Computed values

Crystal, Space group, Method, Result
NiPtAgCuAl4, Pmm2, r2SCAN, cell volume 113.0 Å³; number of atoms in the cell 8
Ac3 N2, R-3m, r2SCAN+rVV10, cell volume (hexagonal axes) 387.3 Å³; number of formula units Z 3
Se4 Si1 Tl2 Zn1, I-42m, HSE06, cell volume 426.2 Å³; number of formula units Z 2; volume per atom 26.64 Å³
AlTaO4, F-43m, OFR2, cell volume 570.2 Å³; number of atoms in the cell 24; volume per atom 23.76 Å³
Cd4 S2 Se1 Te1, Pm, PBEsol, cell volume 222.8 Å³; number of atoms in the cell 8
Br3 Cl6 Y1, R-3, r2SCAN+rVV10, cell volume (hexagonal axes) 928.5 Å³; number of atoms in the cell 30
Mn2 Pd8 Sb1, C2/m, r2SCAN, cell volume (22 atoms) 338.4 Å³; volume per atom 15.38 Å³
Bi1 F4 O4 P3, P1, r2SCAN+D4, cell volume (Z = 1) 185.2 Å³
Li1 N16 Si8 Ti1 W3, P6_3/mmc, r2SCAN, cell volume (Z = 2) 607.8 Å³
As4 Ga3 In2 N1, R3m, PET-OMAD-S (machine-learned potential), "cell volume (hexagonal axes, Z = 3) 675.1 Å³"
ordered Sn0.25Si0.75, Cmcm, SCAN+rVV10, cell volume 370.5 Å³; number of atoms in the cell 16
Li2 Na1 P2 Y1, P-3m1, PBEsol, cell volume 103.3 Å³; number of formula units Z 1; volume per atom 17.22 Å³
B4 Nb1 Ni1, Cmmm, PET-OMat-S (machine-learned potential), cell volume (Z = 4) 205.3 Å³
C1 Mo1 W1, Pca2_1, optB88-vdW, cell volume 151.5 Å³; number of atoms in the cell 12
Au1 Cs1 F2, R-3m, PBEsol+U, cell volume (hexagonal axes) 227.3 Å³; number of formula units Z 3; volume per atom 18.94 Å³
Al1 Ga2 N5 Y2, R-3m, HSE06, "cell volume (hexagonal axes, 30 atoms) 334.1 Å³"